Simulation summary

Within r2SCAN, monoclinic Zr3Au2Zn4 (C2/m) is found to have a unit-cell volume of 312.8 Å³ and a number of formula units Z of 2.
triclinic Na2Mo4O13 (P-1) was studied in r2SCAN, where its unit-cell volume (Z = 1) equals 262.6 Å³.
Within PBEsol, trigonal TiV2Rh9 (P-3m1) is found to have a unit-cell volume of 160.6 Å³ and a number of formula units Z of 1.
ScPtSi (Pnma) was studied in r2SCAN+rVV10, where its unit-cell volume (Z = 4) equals 197.3 Å³.
Within LDA, Rb2Sb2STe2Se (P1) is found to have a unit-cell volume of 279.2 Å³ and a number of formula units Z of 1.
rhombohedral TiSHCl (R3m) was studied in rVV10, where its unit-cell volume (hexagonal axes, Z = 3) equals 179.9 Å³.
Within PET-OMat-S (machine-learned potential), trigonal CuAuAgSn2 (P3m1) is found to have a unit-cell volume of 105.2 Å³ and a number of atoms in the cell of 5.
rhombohedral FePt (R-3m) was studied in PBEsol, where its unit-cell volume (hexagonal axes, 6 atoms) equals 81.15 Å³.